According to PBE, trigonal WMnS2Se2 (P3m1) (remark: another spin order may be lower) has a net moment of 1.27 μB/formula unit.

According to PBEsol, NaCl-type LaTe has a net moment of 0.00 μB/formula unit.

At the r2SCAN level, MnGe (P63/mmc) shows a net moment of 3.07 μB/formula unit.

At the LDA level, tetragonal Ta-Mn-Pt compound TaMnPt2 (I4/mmm) (remark: other calculations of this phase find no net moment) shows a net moment of 2.37 μB/formula unit.

According to PBE, cubic rubidium strontium calcium fluoride Rb2SrCaF6 (Fm-3m) has a net moment of 0.00 μB/formula unit.

At the PBEsol level, FeCoGa (I4mm) (remark: other calculations of this phase find no net moment) shows a net moment of 3.41 μB/formula unit.

At the r2SCAN level, orthorhombic Mg2SiO4 (Imma) shows a net moment of 0.00 μB/formula unit.

According to r²SCAN+rVV10, K4NpS5 (I4/m) has a net moment of 0.00 μB/formula unit.

At the r²SCAN+rVV10 level, Cs2K2OBr2 (I4/mmm) shows a net moment of 0.00 μB/formula unit.

According to r2SCAN, cubic Mg8Se7S (F-43m) has a net moment of 0.00 μB/formula unit.

At the r²SCAN+rVV10 level, hexagonal Sr-Ag compound SrAg (P63/mmc) shows a net moment of 0.00 μB/formula unit.

According to r²SCAN+rVV10, rhombohedral nickel oxide Ni2O3 (R-3) has a net moment of 0.00 μB/formula unit.

According to r²SCAN+rVV10, cubic Ti-Co-Au compound TiCo4Au (F-43m) (remark: doubtful) has a net moment of 5.91 μB/formula unit.

According to HSE06, orthorhombic magnesium beryllium oxide MgBe3O4 (Pmn21) has a net moment of 0.00 μB/formula unit.

According to HSE06, rhombohedral lithium lanthanum rhenium oxide LiLaRe2O6 (R3) has a net moment of 0.00 μB/formula unit.

At the r²SCAN+U level, orthorhombic NiSeO3 (Pnma) shows a net moment of 0.00 μB/formula unit.

At the BEEF-vdW level, orthorhombic molybdenum thallium oxide MoTlO4 (Cmmm) (remark: another spin order may be lower) shows a net moment of 0.88 μB/formula unit.

At the rev-vdW-DF2 level, Sr2Cu3O5 (Cmmm) shows a net moment of 0.00 μB/formula unit.

According to r2SCAN, orthorhombic zirconium titanium nitride Zr2TiN (Immm) has a net moment of 0.00 μB/formula unit.

At the r²SCAN+rVV10 level, Na2ICl (R-3m) shows a net moment of 0.00 μB/formula unit.

According to HSE06, orthorhombic iron selenide Fe3Se (Cmcm) (remark: another spin order may be lower) has a net moment of 9.71 μB/formula unit.

At the LDA level, tetragonal Mn-Fe-Al compound MnFe5Al4 (P4/mmm) (remark: another spin order may be lower) shows a net moment of 3.58 μB/formula unit.

According to PBE+U, monoclinic rubidium iron oxide Rb4Fe2O5 (C2/c) has a net moment of 0.00 μB/formula unit.

At the LDA level, HfZrTiVS8 (P2/m) (remark: another spin order may be lower) shows a net moment of 1.00 μB/formula unit.

At the r²SCAN+rVV10 level, antiperovskite Y3AlC shows a net moment of 0.00 μB/formula unit.

According to r2SCAN, tetragonal Ta-W-Mo compound TaWMo (P4/nmm) has a net moment of 0.00 μB/formula unit.

At the BEEF-vdW level, Fe2GeSe5 (C2) shows a net moment of 0.00 μB/formula unit.

At the r²SCAN-L level, trigonal Ir-Co-Ni compound Ir2Co7Ni (P3m1) (remark: another spin order may be lower) shows a net moment of 13.28 μB/formula unit.

According to PBEsol, Pd4Ge (P-1) has a net moment of 0.00 μB/formula unit.

At the r²SCAN+D4 level, C14 Laves phase TaFe2 shows a net moment of 4.28 μB/formula unit.

According to r2SCAN, orthorhombic BaAg2SiS4 (I222) has a net moment of 0.00 μB/formula unit.

According to r²SCAN+rVV10, Janus SnSeS (P3m1) has a net moment of 0.00 μB/formula unit.